compound; space group; theory; remark; result
Na2Co2(C2O4)3·2H2O; P2_1/c, no. 14; r²SCAN+U+rVV10; -; magnetic moment 0.00 μB/formula unit
K3HS; R-3c, no. 167; r²SCAN; -; net magnetic moment 0.00 μB per formula unit
A15 Nb3Pt; -; r²SCAN; -; net magnetisation per formula unit 0.00 μ_B
Ca4CoNi3O4; Fmmm, no. 69; HISS; another spin order may be lower; magnetic moment per formula unit 1.10 μB
BaNiZnF6; P312; LDA+U; another spin order may be lower; total spin moment 2.00 μB/formula unit
Cd2V2O7 (cadmium pyrovanadate); P-1, no. 2; r²SCAN; -; total magnetic moment 0.00 μB/formula unit
ThU2Se3S3; P-62m, no. 189; r²SCAN; -; total spin moment 0.00 μB per formula unit
ZrTa3C4; P4/mmm, no. 123; GGA-PBE; -; total magnetic moment per formula unit 0.00 μB
MnPt2Se6; C2/m, no. 12; r²SCAN+rVV10; other calculations of this phase find no net moment; net magnetic moment 3.00 μB/formula unit
CoPd; P-6m2; GGA-PBEsol; -; magnetic moment per formula unit 2.22 μB
Cs2Ni3InF12; R-3m, no. 166; r²SCAN+U; -; net moment per formula unit 0.00 μB
Sc2Ge; Pnma; r²SCAN; -; net moment per formula unit 0.00 μB
BaSrHf2Te6; Pmn2_1, no. 31; r²SCAN+rVV10; -; total spin moment 0.00 μB per formula unit
Sn3W2O9; P2_1/c, no. 14; r²SCAN; -; net moment 0.00 μB/formula unit
Sc15Pd4Al5; R3m, no. 160; r²SCAN; the magnetic order is undecided; total spin moment 0.92 μB per formula unit
FeRhSb4; P-1; r²SCAN; -; net magnetic moment 0.00 μB/formula unit
Hf2Mn; C2/m, no. 12; r²SCAN; -; total magnetic moment 0.00 μB/formula unit
Li2CaMnCl6; R3, no. 146; r²SCAN+U; -; total magnetic moment per formula unit 5.0 μB
Nd(HCO2)(SO4)·H2O; P41; r²SCAN; 4f moments left out; net magnetisation per formula unit 0.00 μ_B
CuMg31Ti7NbN32; P1, no. 1; r²SCANh; -; net moment per formula unit 0.00 μB
SrCaAgF5; R-3m; r²SCAN; -; total spin moment 0.00 μB/formula unit
BaI2; P-62m; r²SCAN+rVV10; -; magnetic moment 0.00 μB/formula unit
Mn7Ga; I4/mmm, no. 139; GGA-PBEsol; another spin order may be lower; net moment per formula unit 2.37 μB
FeHfTa2O8; P2, no. 3; GGA-PBE; -; magnetic moment 0.00 μB/formula unit
FeCo6Ge; P-6m2, no. 187; MS-PBEl; -; total magnetization 11.53 μB per formula unit
Sr3Sn4Se7; Cm, no. 8; r²SCAN+rVV10; -; total magnetic moment per formula unit 0.00 μB
CdCo3O4; P3m1, no. 156; GGA-PBE; another spin order may be lower; total magnetic moment 8.98 μB per formula unit
MgRuAl; Pmmm, no. 47; GGA-PBEsol; -; total spin moment 0.19 μB/formula unit
SrMn2P2; I4/mmm; r²SCAN; -; net magnetisation per formula unit 0.00 μ_B
La2RhO2; I4/mmm, no. 139; r²SCAN; the magnetic order is undecided; total magnetic moment 0.12 μB per formula unit
Na4Pa3NpN8; R-3m, no. 166; r²SCAN; -; total spin moment 2.00 μB per formula unit
Cs2RhCl4F2; C2/m, no. 12; r²SCAN+rVV10; -; total magnetization 1.00 μB per formula unit